- hexagonal CuCd (#187): mBEEF unit-cell volume 32.55 Å³, number of formula units Z 1
- monoclinic Pt₃CoSiGe₃ (#6): MACE-MPA-0 (machine-learned potential) unit-cell volume 123.9 Å³, number of formula units Z 1
- Al3InAs4 (P-43m): CHGNet 0.3.0 (machine-learned potential) unit-cell volume 198.6 Å³, number of formula units Z 1, volume per atom 24.82 Å³
- tetragonal BaO₂: r2SCAN unit-cell volume (Z = 2) 99.51 Å³